First-principles data

Task: estimate the r2SCAN result for Sr6Sb2O11 (P1, triclinic).
Answer: energy of formation -2.65 eV/atom

Task: estimate the r2SCAN result for Y2Au3Ga5 (P-4m2, tetragonal).
Answer: energy of formation -0.66 eV/atom

Task: estimate the LDA result for Tl2NbSCl5 (I4mm) (remark: doubtful: it includes the strain energy of another functional's geometry).
Answer: energy of formation -1.20 eV/atom

Task: estimate the PBEsol result for VHfMoC3 (P-3m1, trigonal).
Answer: energy of formation -0.47 eV/atom

Task: estimate the r2SCAN result for Ag3OF (P21/c, monoclinic).
Answer: energy of formation -0.51 eV/atom

Q: What does r2SCAN give for Mg5Bi (R32, rhombohedral)?
A: The energy of formation is -0.02 eV/atom.

Q: What does r2SCAN give for FeRh3 (I4/mmm, tetragonal)?
A: The energy of formation is -0.09 eV/atom.

Task: estimate the r2SCAN result for rock salt scandium nitride (Fm-3m, cubic).
Answer: energy of formation -2.18 eV/atom
Experiment gives ScN (Fm-3m) a formation enthalpy of -285 kJ/mol (298 K).

Q: What does r2SCAN+rVV10 give for a substitutionally disordered alloy of In2Se2.889O0.111 (P61, hexagonal)?
A: The energy of formation is -0.70 eV/atom.

Q: What does r2SCAN give for SrMgUO5 (C2/c, monoclinic)?
A: The energy of formation is -3.25 eV/atom.

Task: estimate the r2SCAN result for CsU3O9 (P6/mmm, hexagonal).
Answer: energy of formation -3.25 eV/atom

Task: estimate the r2SCAN+rVV10 result for Cu2RhBr6 (C2/m).
Answer: energy of formation -0.45 eV/atom

Q: What does r2SCAN give for ScZrIn6 (P4/mmm, tetragonal)?
A: The energy of formation is -0.34 eV/atom.

Q: What does RPA@r2SCAN give for La2SnI2 (R-3m, rhombohedral)?
A: The energy of formation is -1.43 eV/atom.

Task: estimate the rVV10 result for tetragonal tungsten disilicide.
Answer: energy of formation -0.19 eV/atom
Experimentally, it has a formation enthalpy of -94.1 kJ/mol (298 K).

Task: estimate the LDA result for Y2Ag4Ga3Si (Amm2) (remark: doubtful: it includes the strain energy of another functional's geometry).
Answer: energy of formation -0.44 eV/atom